- Ba3Ca3Mo2N8 [P212121]: r2SCAN conventional cell volume (64 atoms) 1166 Å³, volume per atom 18.22 Å³
- TiNi3Zn2 [P4/mmm]: LDA conventional cell volume 69.14 Å³, number of atoms in the cell 6
- Fe3Co9Si4 [I4/mmm]: r2SCAN conventional cell volume (32 atoms) 346.2 Å³
- Ba3CaOs2O9 [P-3m1]: r2SCAN conventional cell volume 210.9 Å³, number of formula units Z 1
- CsCl-type IrGa [Pm-3m]: LAK conventional cell volume 28.50 Å³, number of atoms in the cell 2
- NbNi3P3 [Pmmn]: r2SCAN+rVV10 conventional cell volume (Z = 4) 372.7 Å³
- Zn3STe2 [I-4m2]: Stillinger-Weber (force field) conventional cell volume 305.9 Å³, number of formula units Z 2
- TiAu3 [Pm-3m]: LDA conventional cell volume 66.01 Å³, number of formula units Z 1
- Pt3As [I4/mmm]: PET-OMat-S (machine-learned potential) conventional cell volume (Z = 4) 260.0 Å³, volume per atom 16.25 Å³
- GaBP2 [R3m]: r2SCAN conventional cell volume (hexagonal axes) 379.2 Å³, number of atoms in the cell 24, volume per atom 15.80 Å³
- Cd2Sn2As3P [Fmm2]: r2SCAN conventional cell volume 883.1 Å³, number of formula units Z 4, volume per atom 27.60 Å³
- AgAuGa2S8 [P-1]: r2SCAN conventional cell volume 234.8 Å³, number of atoms in the cell 12
- Hf3Ni4Ge4 [Immm]: r2SCAN conventional cell volume (Z = 2) 323.0 Å³, volume per atom 14.68 Å³
- β-CdTeO3 [Pnma]: HSE06 conventional cell volume (Z = 16) 1228 Å³, volume per atom 15.35 Å³
- Hf3SnO [Cmcm]: r2SCAN conventional cell volume 348.8 Å³, number of formula units Z 4, volume per atom 17.44 Å³
- CsAg2BaTe4 [I4mm]: r2SCAN conventional cell volume 544.6 Å³, number of atoms in the cell 16